Simulation summary

Calculations on melt-quenched amorphous hafnium silicon zirconium oxynitride (Si/(Hf+Si+Zr) = 0.15, Zr/(Hf+Si+Zr) = 0.08, N/(N+O) = 0.22) with r²SCAN+rVV10 (remark: a learned potential made the glass) yield a harmonic heat capacity (100 K) of 0.122 J/(g K), a harmonic heat capacity (150 K) of 0.179 J/(g K), a harmonic heat capacity (200 K) of 0.225 J/(g K), a harmonic heat capacity (250 K) of 0.261 J/(g K), a harmonic heat capacity (300 K) of 0.288 J/(g K) and a harmonic heat capacity (400 K) of 0.324 J/(g K).
With r²SCAN+rVV10, we obtain for melt-quenched amorphous Si–Te (10 at.% Si and 90 at.% Te) (remark: a learned potential made the glass) a harmonic heat capacity (500 K) of 0.209 J/(g K) and a harmonic heat capacity (600 K) of 0.210 J/(g K).
With r²SCAN+rVV10, we obtain for amorphous Zr40Bi34Te26 oxide (remark: a learned potential made the glass) a harmonic heat capacity (500 K) of 0.377 J/(g K) and a harmonic heat capacity (600 K) of 0.388 J/(g K).
Calculations on melt-quenched amorphous Zr0.61Ta0.33Nb0.06O2.195 with r²SCAN+rVV10 (remark: a learned potential made the glass) yield a harmonic heat capacity (100 K) of 0.154 J/(g K), a harmonic heat capacity (150 K) of 0.236 J/(g K), a harmonic heat capacity (200 K) of 0.300 J/(g K), a harmonic heat capacity (250 K) of 0.347 J/(g K), a harmonic heat capacity (300 K) of 0.382 J/(g K) and a harmonic heat capacity (400 K) of 0.428 J/(g K).
With r²SCAN+rVV10, we obtain for amorphous Zr55Si37La8 oxynitride with 21% N (remark: a learned potential made the glass) a harmonic heat capacity (500 K) of 0.595 J/(g K) and a harmonic heat capacity (600 K) of 0.622 J/(g K).
With DFT-r2SCAN, we obtain for amorphous Fe73Si17Nb10 (remark: a learned potential made the glass) a harmonic heat capacity (100 K) of 0.233 J/(g K), a harmonic heat capacity (150 K) of 0.321 J/(g K), a harmonic heat capacity (200 K) of 0.369 J/(g K), a harmonic heat capacity (250 K) of 0.396 J/(g K), a harmonic heat capacity (300 K) of 0.412 J/(g K) and a harmonic heat capacity (400 K) of 0.430 J/(g K).
With r²SCAN+rVV10, we obtain for melt-quenched amorphous hafnium lutetium oxynitride (Lu/(Hf+Lu) = 0.16, N/(N+O) = 0.5) (remark: a learned potential made the glass) a harmonic heat capacity (500 K) of 0.282 J/(g K) and a harmonic heat capacity (600 K) of 0.291 J/(g K).
Calculations on amorphous Si56Mg44 oxynitride with 48% N with r²SCAN+rVV10 (remark: a learned potential made the glass) yield a harmonic heat capacity (500 K) of 1.01 J/(g K) and a harmonic heat capacity (600 K) of 1.07 J/(g K).
Calculations on melt-quenched amorphous Ga0.18Ge0.35Te0.26Se0.21 with r²SCAN+rVV10 (remark: a learned potential made the glass) yield a harmonic heat capacity (100 K) of 0.205 J/(g K), a harmonic heat capacity (150 K) of 0.241 J/(g K), a harmonic heat capacity (200 K) of 0.258 J/(g K), a harmonic heat capacity (250 K) of 0.267 J/(g K), a harmonic heat capacity (300 K) of 0.272 J/(g K) and a harmonic heat capacity (400 K) of 0.277 J/(g K).
With r²SCAN+rVV10, we obtain for melt-quenched amorphous Ge0.25As0.31Se0.44 (remark: a learned potential made the glass) a harmonic heat capacity (500 K) of 0.321 J/(g K) and a harmonic heat capacity (600 K) of 0.323 J/(g K).
With r²SCAN+rVV10, we obtain for melt-quenched amorphous silicon boron strontium oxynitride (B/(Si+B+Sr) = 0.25, Sr/(Si+B+Sr) = 0.22, N/(N+O) = 0.42) (remark: a learned potential made the glass) a harmonic heat capacity (500 K) of 0.806 J/(g K) and a harmonic heat capacity (600 K) of 0.858 J/(g K).
With r²SCAN+rVV10, we obtain for amorphous Al49Si28Hf23 oxynitride with 43% N (remark: a learned potential made the glass) a harmonic heat capacity (100 K) of 0.152 J/(g K), a harmonic heat capacity (150 K) of 0.251 J/(g K), a harmonic heat capacity (200 K) of 0.338 J/(g K), a harmonic heat capacity (250 K) of 0.411 J/(g K), a harmonic heat capacity (300 K) of 0.469 J/(g K) and a harmonic heat capacity (400 K) of 0.551 J/(g K).